Calculated properties

[r2SCAN+U] TiVO4 (No. 12): vibrational entropy (50 K) = 3.0 J/(mol K), vibrational entropy (100 K) = 18.0 J/(mol K), vibrational entropy (200 K) = 58.8 J/(mol K), vibrational entropy (298 K) = 97.2 J/(mol K), vibrational entropy (600 K) = 184.2 J/(mol K), vibrational entropy (1000 K) = 256.2 J/(mol K)
[r2SCAN+U] NiCrV4O12 (No. 1): vibrational entropy (50 K) = 27 J/(mol K), vibrational entropy (100 K) = 90 J/(mol K), vibrational entropy (200 K) = 229 J/(mol K), vibrational entropy (298 K) = 346 J/(mol K), vibrational entropy (600 K) = 605 J/(mol K), vibrational entropy (1000 K) = 821 J/(mol K)
[r2SCAN meta-GGA] Ba2LaRuO6 (C2/m): vibrational entropy (50 K) = 31 J/(mol K), vibrational entropy (100 K) = 90 J/(mol K), vibrational entropy (200 K) = 193 J/(mol K), vibrational entropy (298 K) = 271 J/(mol K), vibrational entropy (600 K) = 429 J/(mol K), vibrational entropy (1000 K) = 553 J/(mol K)
[r2SCAN meta-GGA] Ru2O5 (No. 12): vibrational entropy (50 K) = 6.3 J/(mol K), vibrational entropy (100 K) = 23.8 J/(mol K), vibrational entropy (200 K) = 71.4 J/(mol K), vibrational entropy (298 K) = 116.2 J/(mol K), vibrational entropy (600 K) = 217.7 J/(mol K), vibrational entropy (1000 K) = 301.7 J/(mol K)
[r2SCAN+rVV10] BaGdCuTe3 (No. 63): vibrational entropy (50 K) = 51.6 J/(mol K), vibrational entropy (100 K) = 125.4 J/(mol K), vibrational entropy (200 K) = 219.6 J/(mol K), vibrational entropy (298 K) = 277.8 J/(mol K), vibrational entropy (600 K) = 381.0 J/(mol K), vibrational entropy (1000 K) = 457.2 J/(mol K)
[r2SCAN+rVV10] CsFeS2 (Immm): vibrational entropy (50 K) = 28.4 J/(mol K), vibrational entropy (100 K) = 62.8 J/(mol K), vibrational entropy (200 K) = 113.6 J/(mol K), vibrational entropy (298 K) = 148.4 J/(mol K), vibrational entropy (600 K) = 215.2 J/(mol K), vibrational entropy (1000 K) = 265.2 J/(mol K)
[r2SCAN+rVV10] tetragonal CsAuCl3 perovskite (I4/mmm): vibrational entropy (50 K) = 50.5 J/(mol K), vibrational entropy (100 K) = 105.5 J/(mol K), vibrational entropy (200 K) = 178.0 J/(mol K), vibrational entropy (298 K) = 225.0 J/(mol K), vibrational entropy (600 K) = 310.0 J/(mol K), vibrational entropy (1000 K) = 373.0 J/(mol K)
[r2SCAN meta-GGA] KBe2B3O7 (No. 15): vibrational entropy (50 K) = 10 J/(mol K), vibrational entropy (100 K) = 42 J/(mol K), vibrational entropy (200 K) = 108 J/(mol K), vibrational entropy (298 K) = 169 J/(mol K), vibrational entropy (600 K) = 324 J/(mol K), vibrational entropy (1000 K) = 467 J/(mol K)
[r2SCAN meta-GGA] CaIn (No. 221): vibrational entropy (50 K) = 16.0 J/(mol K), vibrational entropy (100 K) = 38.2 J/(mol K), vibrational entropy (200 K) = 68.4 J/(mol K), vibrational entropy (298 K) = 87.4 J/(mol K), vibrational entropy (600 K) = 121.8 J/(mol K), vibrational entropy (1000 K) = 147.0 J/(mol K)
[r2SCAN meta-GGA] Ti4GeSi7 (No. 2): vibrational entropy (50 K) = 6 J/(mol K), vibrational entropy (100 K) = 44 J/(mol K), vibrational entropy (200 K) = 155 J/(mol K), vibrational entropy (298 K) = 250 J/(mol K), vibrational entropy (600 K) = 442 J/(mol K), vibrational entropy (1000 K) = 590 J/(mol K)
[r2SCAN+rVV10] ReO2Cl3 (No. 58): vibrational entropy (50 K) = 28.2 J/(mol K), vibrational entropy (100 K) = 67.8 J/(mol K), vibrational entropy (200 K) = 132.0 J/(mol K), vibrational entropy (298 K) = 178.8 J/(mol K), vibrational entropy (600 K) = 271.8 J/(mol K), vibrational entropy (1000 K) = 345.0 J/(mol K)
[r2SCAN+rVV10] In3AlAs4 (No. 215): vibrational entropy (50 K) = 40.8 J/(mol K), vibrational entropy (100 K) = 106.4 J/(mol K), vibrational entropy (200 K) = 211.2 J/(mol K), vibrational entropy (298 K) = 283.2 J/(mol K), vibrational entropy (600 K) = 417.6 J/(mol K), vibrational entropy (1000 K) = 518.4 J/(mol K)